First-principles data

compound & symmetry & case & theory & result \\
\hline
AlSb & F-43m & - & strained cells' levels (r2SCAN, without spin-orbit coupling) & hole deformation potential 2.3 eV \\
Al₂SiZr & I4/mmm & - & HISS+SOC & minimum optical phonon frequency ω_min at the Γ point (imaginary modes negative) 129.8 cm⁻¹ \\
DyPtSb & I-4m2 & ε_[001] = -1%, uniaxial & PBEsol & magnetic moment 0.00 μB/atom \\
AsCuMnS₄ & Imma & calculated at 300 K & r2SCAN & median free path of the heat carriers 40 nm; median phonon group velocity (heat-carrying modes) 2.7 km/s; median relaxation time τ of the heat carriers 13 ps \\